At the r²SCAN level, orthorhombic RuIrO4 (ruthenium iridium oxide) [Cmmm] shows an electronic density of states N(EF) with SO coupling of 0.35 per eV per atom and a cohesive energy including spin-orbit coupling of 5.07 eV/atom.

According to r²SCAN, orthorhombic Pd5Pt6Ga intermetallic [Immm] has an electronic density of states N(EF) with SO coupling of 1.17 per eV per atom.

According to r²SCAN, Pd3PtCu6 [P21/m] has an electronic density of states N(EF) with SO coupling of 0.25 per eV per atom.

At the r²SCAN level, Ag3BiCd2O6 [C2/m] shows an electronic density of states N(EF) with SO coupling of 0.05 per eV per atom.

According to r²SCAN, hexagonal La6Ni4RuAl3Sn [P-6m2] has an electronic density of states N(EF) with SO coupling of 0.86 per eV per atom.

At the r²SCAN level, cubic Nb6IrAu intermetallic [Pm-3] shows an electronic density of states N(EF) with SO coupling of 0.79 per eV per atom.

According to r²SCAN, TiTaPdPt [P4mm] has an electronic density of states N(EF) with SO coupling of 0.51 per eV per atom.

At the r²SCAN level, orthorhombic Tl2PtS2 (thallium platinum sulfide) [Pbam] shows an electronic density of states N(EF) with SO coupling of 0.016 per eV per atom.

At the r²SCAN level, Cu3Au-type NaPb3 shows an electronic density of states N(EF) with SO coupling of 0.71 per eV per atom.

At the r²SCAN level, tetragonal VFeAu intermetallic [I4mm] shows an electronic density of states N(EF) with SO coupling of 0.48 per eV per atom.

According to r²SCAN, orthorhombic Ce3Pb2Sn5 intermetallic [Cmmm] has an electronic density of states N(EF) with SO coupling of 0.59 per eV per atom.

At the r²SCAN level, orthorhombic CoRhIr intermetallic [Imm2] shows an electronic density of states N(EF) with SO coupling of 1.24 per eV per atom and a cohesive energy including spin-orbit coupling of 5.37 eV/atom.

According to r²SCAN, Ni2IrCu [P4/mmm] has an electronic density of states N(EF) with SO coupling of 0.85 per eV per atom and a cohesive energy including spin-orbit coupling of 4.81 eV/atom.

According to r²SCAN+rVV10, BaLaSb [I4/mmm] has an electronic density of states N(EF) with SO coupling of 0.89 per eV per atom.

According to r²SCAN, tetragonal Pt7SnGe2 (platinum tin germanide) [I4/mmm] has an electronic density of states N(EF) with SO coupling of 0.33 per eV per atom.

According to r²SCAN+rVV10, trigonal Sr2LaTe3 (strontium lanthanum telluride) [P-3m1] has an electronic density of states N(EF) with SO coupling of 0.32 per eV per atom.

At the r²SCAN level, orthorhombic La3Ni3Ir intermetallic [Cmcm] shows an electronic density of states N(EF) with SO coupling of 0.72 per eV per atom and a cohesive energy including spin-orbit coupling of 4.91 eV/atom.

According to r²SCAN, monoclinic Sc8Hf2Zr intermetallic [C2/m] has an electronic density of states N(EF) with SO coupling of 1.15 per eV per atom and a cohesive energy including spin-orbit coupling of 4.44 eV/atom.

According to r²SCAN, cubic NpIn7 intermetallic [Fm-3m] has an electronic density of states N(EF) with SO coupling of 0.54 per eV per atom.

At the r²SCAN level, tetragonal Co2RuIr intermetallic [I-4m2] shows an electronic density of states N(EF) with SO coupling of 1.14 per eV per atom and a cohesive energy including spin-orbit coupling of 5.33 eV/atom.

According to r²SCAN, tetragonal La2Rh3IrSn4 intermetallic [P-4m2] has an electronic density of states N(EF) with SO coupling of 0.63 per eV per atom.

At the r²SCAN level, hexagonal Ca3PtAl3Si2 (calcium platinum aluminum silicide) [P-62m] shows an electronic density of states N(EF) with SO coupling of 0.37 per eV per atom and a cohesive energy including spin-orbit coupling of 4.21 eV/atom.

According to r²SCAN+rVV10, triclinic Ti2Te3 (titanium telluride) [P-1] has an electronic density of states N(EF) with SO coupling of 0.34 per eV per atom.

At the r²SCAN level, tetragonal Pt2Cu5Au intermetallic [I4/mmm] shows an electronic density of states N(EF) with SO coupling of 0.32 per eV per atom.